Within r2SCAN, orthorhombic Sr2IrO3 (Immm, no. 71) is found to have a volume of the conventional unit cell (Z = 2) of 181.7 Å³.
rhombohedral Ca2LaBiO6 (R-3, no. 148) was studied in r2SCAN+D3(BJ)-ATM, where its volume of the conventional unit cell (hexagonal axes) equals 458.3 Å³ and its number of atoms in the cell equals 30.
Within HSE06, D019 Fe3Sn is found to have a volume of the conventional unit cell of 118.4 Å³, a number of atoms in the cell of 8 and a volume per atom of 14.80 Å³.
Within r2SCAN, rhombohedral Na3TeO3F3 (R3, no. 146) is found to have a volume of the conventional unit cell (hexagonal axes) of 399.0 Å³ and a number of atoms in the cell of 30.